First-principles data

When calcium iron nitride (Ca3FeN3) (P63/m) (calculated at 300 K) is calculated with r²SCAN, the cubic force at classical thermal amplitudes (% of harmonic) is 18, the % of heat-carrying phonon scattering from 4ph processes is 5 and the coherence contribution to lattice thermal conductivity in percent is 5.
We ran r²SCAN on InAlTeO6 (P-31c) (calculated at 600 K) and found that its cubic force at classical thermal amplitudes (% of harmonic) is 17, its % of heat-carrying phonon scattering from 4ph processes is 5 and its coherence contribution to lattice thermal conductivity in percent is 6.
We ran r²SCAN on genthelvite (Zn4Be3Si3O12S) (calculated at 300 K) and found that its cubic force at classical thermal amplitudes (% of harmonic) is 14, its % of heat-carrying phonon scattering from 4ph processes is 5 and its coherence contribution to lattice thermal conductivity in percent is 3.
We ran r²SCAN on sodium niobate (Pna21) (calculated at 300 K) and found that its cubic force at classical thermal amplitudes (% of harmonic) is 15, its % of heat-carrying phonon scattering from 4ph processes is 13 and its coherence contribution to lattice thermal conductivity in percent is 34.
When strontium aluminosilicate (P-3c1) (calculated at 600 K) is calculated with r²SCAN, the cubic force at classical thermal amplitudes (% of harmonic) is 19, the % of heat-carrying phonon scattering from 4ph processes is 13 and the coherence contribution to lattice thermal conductivity in percent is 15.
When Sr2ZnAsN (P21/m) (calculated at 600 K) is calculated with r²SCAN, the cubic force at classical thermal amplitudes (% of harmonic) is 27, the % of heat-carrying phonon scattering from 4ph processes is 14 and the coherence contribution to lattice thermal conductivity in percent is 10.
We ran r²SCAN on magnesium manganese aluminum sulfide (Mg2MnAl3S8) (R-3m) (calculated at 300 K) and found that its cubic force at classical thermal amplitudes (% of harmonic) is 18, its % of heat-carrying phonon scattering from 4ph processes is 4 and its coherence contribution to lattice thermal conductivity in percent is 8.
When barium cobalt rhenium oxide (Ba4CoRe2O12) (R-3m) (calculated at 300 K) is calculated with r²SCAN+U, the cubic force at classical thermal amplitudes (% of harmonic) is 16, the % of heat-carrying phonon scattering from 4ph processes is 7 and the coherence contribution to lattice thermal conductivity in percent is 12.